Calculated properties

Ga₃AlP₃As in R3m by DFT (PBE) => volume of the unit cell (hexagonal axes) 520.6 Å³, number of atoms in the cell 24